First-principles data

* cubic Fe2Pd (Fd-3m, No. 227): r²SCAN volume of the conventional unit cell 314.0 Å³, number of formula units Z 8
* YLuSi2O7 (C2): MACE-MPA-0 (machine-learned potential) unit cell volume (22 atoms) 287.4 Å³
* tetragonal LiO2 (P4_2/mnm, No. 136): HSEsol cell volume (Z = 2) 56.17 Å³, volume per atom 9.361 Å³
* orthorhombic NiRhGe (Pnma, No. 62): r²SCAN conventional cell volume 153.5 Å³, number of formula units Z 4, volume per atom 12.79 Å³
* rhombohedral NaBrF2 (R-3m, No. 166): LDA unit cell volume (hexagonal axes, 12 atoms) 199.4 Å³
* Sn4OF6 (P212121): HSE06 unit cell volume (Z = 4) 929.8 Å³
* triclinic Na4Ta3SbO12 (P-1, No. 2): SevenNet-0 (machine-learned potential) unit cell volume 240.9 Å³, number of formula units Z 1, volume per atom 12.05 Å³
* tetragonal LiAlCl4 (I-4, No. 82): r²SCAN conventional cell volume (12 atoms) 321.5 Å³